DFT results

[DFT-PBEsol] BeF2 (space group Fm-3m): cell volume V (12 atoms) = 92.41 Å³
[DFT (r2SCAN)] filled skutterudite EuRu4Sb12: cell volume V (34 atoms) = 815.0 Å³